Computed values

r2SCAN predicts that monoclinic Hf₂Rh₃Zn₂ [C2/m, no. 12] has an unscreened plasma frequency of 4.03 eV, a vF,rms of 5.32 ×10⁵ m/s, a figure of merit ρ0λ of 17.4 ×10⁻¹⁶ Ω m², a lowest Drude plasma frequency of 3.96 eV, a highest plasma frequency ωp in any direction of 4.17 eV and a best-axis ρλ of 16.1 ×10⁻¹⁶ Ω m².
r2SCAN gives HfNiSi3 [Cmmm] a nearest-neighbour bond length d(Ni–Si) of 2.15 Å and a nearest-neighbour bond length d(Hf–Si) of 2.85 Å.
B1WC gives Ge2BiGaTe5 [Cm] a computed energy gap of 0.98 eV.
r2SCAN with HSE06 band edges gives an oxygen-site vacancy in hexagonal Ba₅Re₃O₁₅Cl [P6₃cm, no. 185] (12d site (0.13, 0.39, 0.94), growth conditions most favorable to the defect) (remark: further charges may be stable) an energy of formation for net charge +2 with the electron chemical potential at the VBM of -4.83 eV, an energy of formation for net charge +1 with the electron chemical potential at the VBM of -2.61 eV and an energy of formation for net charge 0 with the electron chemical potential at the VBM of 0.38 eV.
HSE06 gives a complex of a scandium dopant on a magnesium site and hydrogen at an interstitial site in magnesium oxide (MgO) (remark: shallow levels aren't counted) a highest charge state in which the defect is stable of 2 e and a most negative stable charge state of 0 e.
r2SCAN gives perovskite terbium manganite (remark: 4f moments left out) a magnetic moment of 0.00 μB per atom.
r2SCAN+rVV10 gives the TmNiSb(110)/ZnSe(110) interface an interface separation energy of 1.04 J/m², a closest atomic contact across the interface of 2.30 Å and an interface dipole (ID) of -1.05 eV.
r2SCAN predicts that LiCmCl4 [I41/a] has an energy above the ground-state hull of 5 meV per atom, a cohesive energy Ec of 4.15 eV/atom, a mass per unit volume of 4.65 g/cc, a total magnetization of 7 μB per formula unit and a formation energy E_f calculated with spin–orbit coupling (SOC) of -2.371 eV/atom.